Simulation summary

According to strained cells' levels (r2SCAN, without spin-orbit coupling), Ba2HgCdTe4 [P21/m] (temperature: 300, bands: hse06, carriers: electrons, doping: 19) has a conduction-band deformation potential of 2.9 eV.
According to r2SCAN, PtI2 [C2/m] (temperature: 300, carriers: electrons, doping: 19) has a conduction-band deformation potential of 1.2 eV and an electronic relative permittivity εel provided to AMSET of 6.8.